Calculated properties

With GW (G₀W₀@r2SCAN), we obtain for ordered BaTe0.2S0.8 [C2/m, #12] a theoretical band gap of 3.25 eV.

With hybrid DFT (HSE06), we obtain for RbLiSnO2 [C2/m, #12] a theoretical band gap of 2.86 eV.

With hybrid DFT (HSE06), we obtain for In3Al2P3Sb2 [Imm2, #44] (at the lattice parameters of In3Al2As3Sb2) a theoretical band gap of 0.80 eV.

Calculations on FeTa2S6 [C2/m, #12] with hybrid DFT (HSE06) yield a theoretical band gap of 0.28 eV.

With hybrid DFT (HSE06), we obtain for PdTeI2 [P-1] a theoretical band gap of 0.56 eV.

With DFT (PBEsol), we obtain for Hg2Zn5Se7 [I-4m2] a theoretical band gap of 0.23 eV.

Calculations on In2Ga4SeS5 [Cm] with PBE0-1/3 yield a theoretical band gap of 3.23 eV.

Calculations on a (110) film of PbZrF6 (about 9 Å thick, with Cl for the outermost F) with WC yield a theoretical band gap of 4.04 eV.